First-principles data

crystal  symmetry  system  theory  remark  result
Y2Mo2O7  #88  -  r2SCAN+U  -  mass density 5.86 g/cm3; decomposition energy ΔEd (compound minus competing phases) -24 meV/atom
Sc4ZnGaO  #63  -  r²SCAN  -  number of 4p electrons per gallium atom in filled states 3.0; barycentre of the filled part of the Ga 4p band referenced to the Fermi energy -1.57 eV; number of 2p electrons per oxygen atom in filled states 4.9; barycentre of the filled part of the O 2p band referenced to the Fermi energy -6.54 eV
Ge2BiGaTe5  #8  on the lattice of Ge2BiSbTe5  MACE-MPA-0 (machine-learned potential)  without LO-TO splitting  highest-frequency Γ mode without LO–TO splitting 165 cm-1
SrNiUSe3  #63  -  HSE  -  calculated smallest direct band-gap energy Eg,dir 1.02 eV
TaHS2  #160  -  HSE  -  calculated electronic band gap 2.75 eV
Sc3TiIr4  P4/mmm  -  r²SCAN  -  shortest Ti–Ir bond length 2.66 angstrom; shortest Sc–Ir bond length 2.75 angstrom
K2Mn(SO4)F3  #60  neutral oxygen vacancy, O-rich  r2SCAN+U  -  formation energy E_f 2.98 eV
PrCuSn2  #63  -  r²SCAN  -  ε2^inter(0.5 eV) 86; ε2^inter(0.75 eV) 51; ε2^inter(1 eV) 38; ε2^inter(1.25 eV) 30; ε2^inter(1.5 eV) 31; ε2^inter(2 eV) 23
C6H5N3  #11  -  HSE  -  calculated electronic band gap 3.74 eV
Y2Mg4C3Se  #11  -  r²SCAN  -  heat of formation -0.49 eV per atom
Rh(111) coating on Hf-terminated orthorhombic perovskite-type SrHfO3(010)  -  -  r2SCAN+rVV10 with HSE06 band edges  -  Schottky barrier Φn 2.85 eV
lead telluride (PbTe)  #194  -  HSE06+SOC  -  thermopower S (undoped, a direction, 300 K) 48 uV/K; thermopower S (undoped, a direction, 600 K) 35 uV/K; thermopower S (undoped, a direction, 900 K) 24 uV/K; undoped c-axis Seebeck coefficient at 600 K -20 uV/K; undoped c-axis Seebeck coefficient at 900 K -16 uV/K
Ba2CdB6O12  #148  n-type conduction  HSE06+SOC  -  S (600 K, doping 1e+18 cm⁻³) -507 uV/K; S (600 K, doping 1e+19 cm⁻³) -311 uV/K; S (600 K, doping 1e+20 cm⁻³) -134 uV/K
KEuPd4  #216  -  r²SCAN  -  Eu-5d N(EF) per eV per Eu atom 0.12; Eu-4f N(EF) per eV per Eu atom 5.06; Pd-4d N(EF) per eV per Pd atom 0.42
NaSr2AcTe2Se2  #10  -  DD-r2SCANH  -  calculated electronic band gap 2.71 eV
SrPbCdO4  #10  -  r²SCAN  -  shortest Pb–O bond length 2.11 angstrom; shortest Cd–O bond length 2.32 angstrom; shortest Sr–O bond length 2.45 angstrom